r2SCAN gives orthorhombic Fe2Pd3Rh in Cmmm, No. 65 a Fe 3d contribution to N(E_F) in states per eV per Fe atom of 0.53, a Rh 4d contribution to N(E_F) in states per eV per Rh atom of 0.58 and a Pd 4d contribution to N(E_F) in states per eV per Pd atom of 0.24. r2SCAN gives orthorhombic ordered Ba0.8125Sr0.1875 in Amm2, No. 38 a Ba 5d contribution to N(E_F) in states per eV per Ba atom of 0.33 and a Sr 4d contribution to N(E_F) in states per eV per Sr atom of 0.25. r2SCAN gives monoclinic PtV5 in C2/m, No. 12 a V 3d contribution to N(E_F) in states per eV per V atom of 0.62 and a Pt 5d contribution to N(E_F) in states per eV per Pt atom of 0.21. r2SCAN gives monoclinic IrMg3Si3 in C2/m, No. 12 an Ir 5d contribution to N(E_F) in states per eV per Ir atom of 0.38 and a Si 3p contribution to N(E_F) in states per eV per Si atom of 0.33. r2SCAN gives cubic Ge6Hf4Rh7 in Im-3m, No. 229 a Hf 5d contribution to N(E_F) in states per eV per Hf atom of 0.36, a Rh 4d contribution to N(E_F) in states per eV per Rh atom of 0.37, a Ge 4s contribution to N(E_F) in states per eV per Ge atom of 0.050 and a Ge 4p contribution to N(E_F) in states per eV per Ge atom of 0.094. r2SCAN predicts that Ca2RuInN in P4/mmm has a Ca 3d contribution to N(E_F) in states per eV per Ca atom of 0.15, a Ru 4d contribution to N(E_F) in states per eV per Ru atom of 0.44, an In 5s contribution to N(E_F) in states per eV per In atom of 0.025, an In 5p contribution to N(E_F) in states per eV per In atom of 0.34 and a N 2p contribution to N(E_F) in states per eV per N atom of 0.10. r2SCAN predicts that Pt8Cu2Sn in C2/m has a Pt 5d contribution to N(E_F) in states per eV per Pt atom of 0.87, a Cu 3d contribution to N(E_F) in states per eV per Cu atom of 0.21, a Sn 5s contribution to N(E_F) in states per eV per Sn atom of 0.068 and a Sn 5p contribution to N(E_F) in states per eV per Sn atom of 0.20. r2SCAN gives monoclinic Ca3Ni2Si4 in C2/m, No. 12 a Ca 3d contribution to N(E_F) in states per eV per Ca atom of 0.32, a Ni 3d contribution to N(E_F) in states per eV per Ni atom of 0.48 and a Si 3p contribution to N(E_F) in states per eV per Si atom of 0.37. r2SCAN predicts that NiAs-type NbS has a Nb 4d contribution to N(E_F) in states per eV per Nb atom of 1.14 and a S 3p contribution to N(E_F) in states per eV per S atom of 0.13. r2SCAN predicts that rhombohedral Ir7La3Ni2 in R-3m, No. 166 has a La 5d contribution to N(E_F) in states per eV per La atom of 0.27, a La 4f contribution to N(E_F) in states per eV per La atom of 0.060, a Ni 3d contribution to N(E_F) in states per eV per Ni atom of 1.01 and an Ir 5d contribution to N(E_F) in states per eV per Ir atom of 1.02. r2SCAN predicts that orthorhombic Cu6Ga5Zr3 in Immm, No. 71 has a Zr 4d contribution to N(E_F) in states per eV per Zr atom of 0.83, a Cu 3d contribution to N(E_F) in states per eV per Cu atom of 0.12, a Ga 4s contribution to N(E_F) in states per eV per Ga atom of 0.028 and a Ga 4p contribution to N(E_F) in states per eV per Ga atom of 0.29. r2SCAN gives tetragonal Hf3PdRh2 in P4/mmm, No. 123 a Hf 5d contribution to N(E_F) in states per eV per Hf atom of 0.81, a Rh 4d contribution to N(E_F) in states per eV per Rh atom of 0.62 and a Pd 4d contribution to N(E_F) in states per eV per Pd atom of 0.28.